DFT results

- ordered PbSe₀.₅Te₀.₅ [#166], -1.5% biaxial strain in the (0001) plane: r2SCAN meta-GGA softest optical mode frequency at q = 0 (negative if unstable) 18.43 cm^-1
- MoNi₅ intermetallic [#189]: DFT (PBEsol) softest optical mode frequency at q = 0 (negative if unstable) 151.3 cm^-1
- GeInSbSe [P3m1]: SevenNet-0+D3(BJ) (machine-learned potential) softest optical mode frequency at q = 0 (negative if unstable) 23.35 cm^-1
- orthorhombic ZnSiN₂, +1% biaxial strain in the (001) plane, other dimensions held: DFT (PBEsol) softest optical mode frequency at q = 0 (negative if unstable) 139.2 cm^-1, average high-frequency dielectric constant 5.236, long-wavelength refractive index n_∞ averaged over polarisation directions 2.288; vs observed: ZnSiN2 (Pna21): refractive index = 2.18 (film, at 676.4 nm, in the basal plane, TM guided mode, assumed to be n_y)
- barium mercury sulfide BaHgS₂ [#166]: DFT (PBEsol) softest optical mode frequency at q = 0 (negative if unstable) 58.54 cm^-1, orientation-averaged phonon thermal conductivity at room temperature 2.071 W/m·K, lattice thermal conductivity perpendicular to the c axis at room temperature 1.740 W/m·K, c-axis phonon thermal conductivity κ_ph at room temperature 2.734 W/m·K, average lattice thermal conductivity of the isotopically pure crystal at room temperature 2.078 W/m·K
- PtBi2 [Pnnm]: SevenNet-l3i5 (machine-learned potential) softest optical mode frequency at q = 0 (negative if unstable) 37.22 cm^-1
- yttrium scandium aluminum nitride YSc₂AlN₄ [#47]: PET-OMAD-S (machine-learned potential) softest optical mode frequency at q = 0 (negative if unstable) -137.9 cm^-1
- Tl₃Ga₃SeS₂Te₃ [#1]: r²SCAN+D3(BJ) softest optical mode frequency at q = 0 (negative if unstable) 28.78 cm^-1